Calculated properties

Crystal, Space group, Functional, Result
Br1 Ir1 Te1, "C2/m, monoclinic", r²SCAN+D4, cell volume (Z = 4) 307.8 Å³
I7 Nb3 Te1, "P3m1, trigonal", r²SCAN+rVV10, cell volume (Z = 1) 354.1 Å³; volume per atom 32.19 Å³
Zr2Zn3Ge, Pmm2, HSE12s, cell volume 103.3 Å³; number of formula units Z 1
Ag4 In4 La1 Zn4, "I4/mcm, tetragonal", DFT (r2SCAN), cell volume 1045 Å³; number of formula units Z 4; volume per atom 20.10 Å³
Re4 S2 Se1 Te5, "P3m1, trigonal", rev-vdW-DF2, cell volume 263.1 Å³; number of formula units Z 1
Al1 In1 P1 Sb1, "P3m1, trigonal", PBEsol+D3, cell volume 108.4 Å³; number of formula units Z 1; volume per atom 27.09 Å³
NbWRuCu, Pmm2, DFT (PBEsol), cell volume 57.91 Å³; number of atoms in the cell 4
Ir3 Os2 Ta2 Zr3, "Immm, orthorhombic", DFT (PBE), cell volume 353.2 Å³; number of atoms in the cell 20
Ag2 Ca1 S4 Si1, "Pmn2_1, orthorhombic", DFT (r2SCAN), cell volume (16 atoms) 370.4 Å³
Al1 As3 In5 P3, "P3m1, trigonal", DFT (r2SCAN), cell volume 313.6 Å³; number of formula units Z 1; volume per atom 26.13 Å³
antifluorite Sr2Si, -, DFT (PBEsol), cell volume 430.0 Å³; number of atoms in the cell 12
Ce1 Ir1 Pt1, "Imma, orthorhombic", DFT (r2SCAN), cell volume (12 atoms) 222.3 Å³
Al1 N1 Ta1 Ti1, "P-6m2, hexagonal", DFT (r2SCAN), cell volume (8 atoms) 107.5 Å³; volume per atom 13.43 Å³
Ba3Zn3(TeO6)(PO4)2, P321, r²SCAN+rVV10, cell volume 325.2 Å³; number of atoms in the cell 23
rock-salt GeSe, Fm-3m, DFT (PBE), cell volume 181.5 Å³; number of atoms in the cell 8
CuAu-type InMg, -, DFT (PBEsol), cell volume (Z = 1) 45.01 Å³